We ran r2SCAN meta-GGA on orthorhombic In2Pt2Mg in Pmmn and found that its stiffness coefficient c44 is 42.9 GPa, its stiffness coefficient c55 is 49.3 GPa and its stiffness coefficient c66 is 5.6 GPa.

We ran r2SCAN+U on triclinic W2Ni2CaSr3O12 in P1 and found that its stiffness coefficient c44 is 84.7 GPa, its stiffness coefficient c55 is 82.2 GPa, its stiffness coefficient c66 is 65.5 GPa, its stiffness coefficient c14 is 0.5 GPa, its stiffness coefficient c15 is 1.6 GPa and its stiffness coefficient c16 is 1.2 GPa.

When mcbirneyite (copper(II) orthovanadate) is calculated with r2SCAN meta-GGA, the stiffness coefficient c11 is 153 GPa, the stiffness coefficient c12 is 57.1 GPa, the stiffness coefficient c13 is 77.2 GPa, the stiffness coefficient c22 is 83.6 GPa, the stiffness coefficient c23 is 50.5 GPa and the stiffness coefficient c33 is 157 GPa.

When ScNb3(PO4)6 in R3 is calculated with r2SCAN meta-GGA, the stiffness coefficient c15 is 0.4 GPa.

We ran r2SCAN+rVV10 on monoclinic MnH2C6O4S in C2/c and found that its stiffness coefficient c11 is 47.6 GPa, its stiffness coefficient c12 is 9.2 GPa, its stiffness coefficient c13 is 26.3 GPa, its stiffness coefficient c22 is 42.8 GPa, its stiffness coefficient c23 is 11.0 GPa and its stiffness coefficient c33 is 45.6 GPa.

When Co2Mn3Ti(PO4)6 in P1 is calculated with r2SCAN+U, the stiffness coefficient c44 is 56.4 GPa, the stiffness coefficient c55 is 60.4 GPa, the stiffness coefficient c66 is 34.5 GPa, the stiffness coefficient c14 is -0.1 GPa, the stiffness coefficient c15 is 6.1 GPa and the stiffness coefficient c16 is 1.1 GPa.

We ran r2SCAN meta-GGA on orthorhombic NbCa2O3N in Cmc21 and found that its stiffness coefficient c11 is 202 GPa, its stiffness coefficient c12 is 120 GPa, its stiffness coefficient c13 is 97.6 GPa, its stiffness coefficient c22 is 166 GPa, its stiffness coefficient c23 is 42.6 GPa and its stiffness coefficient c33 is 176 GPa.

We ran r2SCAN+rVV10 and r2SCAN on monoclinic BGSe in Pc and found that its stiffness coefficient c44 is 7.9 GPa, its stiffness coefficient c55 is 21.5 GPa, its stiffness coefficient c66 is 18.7 GPa, its stiffness coefficient c15 is 0.1 GPa, its stiffness coefficient c25 is 0.5 GPa and its stiffness coefficient c35 is -0.1 GPa.